Ga5RhFe4 in P4/mmm | PBEsol+DMFT | electronic specific-heat coefficient γ 52.05 mJ/(mol K²)